When melt-quenched amorphous C:H (9 at.% H, density 2.375 g/cm³) is calculated with r2SCAN+rVV10 (remark: a learned potential made the glass), the pressure is 3.3 GPa.
We ran r2SCAN+rVV10 on amorphous B46H29C15N10 at 1.851 g/cm³ (remark: a learned potential made the glass) and found that its pressure is 2.0 GPa.